Computed values

* CrP₃ in Pnma: DFT-r2SCAN largest atomic moment 2.64 μB, magnetisation 0.00 T, size of the spin polarisation at Fermi level 0.0 %, lead of parallel spins over the best other order -9 meV per magnetic atom
* RbFeTe₂ in I4̄m2: r²SCAN+rVV10 largest atomic moment 3.42 μB, magnetisation 0.00 T, lead of parallel spins over the best other order -377 meV per magnetic atom
* Ra2NiTeO6 in Fm-3m: DFT-r2SCAN largest atomic moment 1.68 μB, magnetisation 0.00 T, lead of parallel spins over the best other order -34.8 meV per magnetic atom
* UMnSbN in P4/nmm: r²SCAN+rVV10 largest atomic moment 3.91 μB, magnetisation 0.00 T, size of the spin polarisation at Fermi level 0.0 %, lead of parallel spins over the best other order -107 meV per magnetic atom
* Rb2TlPdCl5 in P4/nmm: DFT-r2SCAN largest atomic moment 0.82 μB, magnetisation 0.00 T, lead of parallel spins over the best other order -83 meV per magnetic atom
* Fe₂(NH₃)₂S₃ in Cm: DFT-r2SCAN largest atomic moment 3.36 μB, magnetisation 0.00 T, lead of parallel spins over the best other order -514 meV per magnetic atom
* CeCo₁₁Os in Imm2: DFT-PBE largest atomic moment 1.75 μB, magnetisation 1.20 T, size of the spin polarisation at Fermi level 66 %
* cementite (Fe3C) in Pnma: DFT-r2SCAN largest atomic moment 2.04 μB, magnetisation 1.76 T [experiment: saturation magnetisation = 1.24 T (293 K)]